formula & space group & functional & calculated optical absorption onset relative to E$_g$ [eV] & photon energy at which the direct absorption coefficient reaches 10 μm⁻¹ [eV] & direct absorption coefficient at 589 nm [per μm] & limiting efficiency of a 0.5-micrometre-thick solar cell based on the direct absorption spectrum [%] \\
\hline
KMgAuTe$_2$ & Cmme, No. 67 & r2SCAN+rVV10 shifted to the HSE06 gap & 0.31 & 3.37 & 0.00 & 4.7 \\
Ba$_6$PdS$_5$ & C2/m, No. 12 & r2SCAN+rVV10 shifted to the HSE06 gap & 0.12 & 2.32 & 0.00 & 16.8 \\
FrGdCdTe$_3$ & Cmcm, No. 63 & r2SCAN+rVV10 shifted to the HSE06 gap & 0.18 & 2.91 & 0.00 & 12.7 \\
CaRuO4 & I41/amd & r2SCAN shifted to the HSE06 gap & 0.22 & 2.75 & 0.00 & 8.2 \\